Within MACE-MPA-0 (machine-learned potential), Li3GaAs2Mo2O14 in P-1 is found to have a volume of the unit cell (22 atoms) of 263.4 Å³ and a volume per atom of 11.97 Å³.

Within PBEsol, Zr2VN3 in P-3m1 (remark: doubtful) is found to have a unit cell volume of 63.96 Å³ and a number of formula units Z of 1.

GeBi2S4 in I-4m2 was studied in r²SCAN+rVV10, where its volume of the unit cell (14 atoms) equals 339.9 Å³.

orthorhombic palladium monogermanide was studied in PBE, where its volume of the conventional unit cell equals 134.7 Å³ and its number of formula units Z equals 4.

Within r²SCAN+U, Cs5V3F11 in C2/m is found to have a cell volume (Z = 2) of 757.3 Å³.

Within r²SCAN+U, Ni7Sc2O10 in P-1 is found to have a unit cell volume (19 atoms) of 189.0 Å³ and a volume per atom of 9.950 Å³.

Within PET-OMAD-S (machine-learned potential), MgPb4SSe4 in I4/m is found to have a volume of the unit cell of 527.9 Å³ and a number of atoms in the cell of 20.

WPtRh in P4/nmm was studied in PBEsol, where its conventional cell volume equals 88.52 Å³ and its number of formula units Z equals 2.

Within r2SCAN, Ti6Ga2BC in C2/m is found to have a volume of the conventional unit cell of 288.3 Å³ and a number of formula units Z of 2.

Ir4Sb4TeS3 in R3 was studied in LAK, where its volume of the unit cell (hexagonal axes, 36 atoms) equals 743.2 Å³ and its volume per atom equals 20.64 Å³.

Hf3Ru2Ni in P4/mmm was studied in HSE06, where its unit cell volume equals 99.15 Å³ and its number of formula units Z equals 1.

Within MACE-MPA-0 (machine-learned potential), rock-salt strontium sulfide is found to have a volume of the conventional unit cell of 222.6 Å³ and a number of atoms in the cell of 8.

Within r2SCAN, Ta2NiSi2 in C2/m is found to have a unit cell volume (Z = 2) of 139.3 Å³.

Within SevenNet-0 (machine-learned potential), ZrNiSi in C2/m is found to have a cell volume V of 182.9 Å³, a number of atoms in the cell of 12 and a volume per atom of 15.24 Å³.

Within r2SCAN, HfTaPt6 in P63/mmc is found to have a cell volume of 253.4 Å³, a number of formula units Z of 2 and a volume per atom of 15.84 Å³.

Zn3GaN3 in Cm was studied in r2SCAN, where its volume of the unit cell (14 atoms) equals 164.8 Å³.

Within r²SCAN+U, NH4MoO3(IO3) in Pna21 is found to have a volume of the conventional unit cell of 589.7 Å³ and a number of atoms in the cell of 52.

Within r2SCAN, calcium sulfate in R3m is found to have a unit cell volume (hexagonal axes, 18 atoms) of 231.8 Å³.

In2Ga3P5 in R3m was studied in PBEsol, where its volume of the conventional unit cell (hexagonal axes, 30 atoms) equals 665.4 Å³.

BaMgAu in Pnma was studied in PBE, where its cell volume V equals 359.2 Å³, its number of atoms in the cell equals 12 and its volume per atom equals 29.93 Å³.

Within PET-OMat-S (machine-learned potential), HfCoZn in P21/m is found to have a unit cell volume (6 atoms) of 90.72 Å³ and a volume per atom of 15.12 Å³.

Within PBEsol, Pd3PtNi4Ge2Ti2 in I4mm is found to have a volume of the conventional unit cell (Z = 2) of 328.2 Å³.

Within r²SCAN+rVV10, Ag2TeO2 in P21 is found to have a volume of the conventional unit cell (20 atoms) of 325.2 Å³.

Within MACE-MPA-0 (machine-learned potential), Sn4SSe3 in C2/m is found to have a cell volume of 432.9 Å³, a number of atoms in the cell of 16 and a volume per atom of 27.05 Å³.